First-principles data

When trigonal Na6OTe2 [P-3m1] is calculated with PBEsol+D4, the conventional cell volume is 203.9 Å³ and the number of atoms in the cell is 9.